Calculated properties

crystal & space group & method & cell volume V [Å³] & number of atoms in the cell \\
\hline
H2CoO2 & P-3m1 & rev-vdW-DF2 & 38.58 & 5 \\
OsO2 & P42/mnm, no. 136 & r²SCAN & 63.72 & 6 \\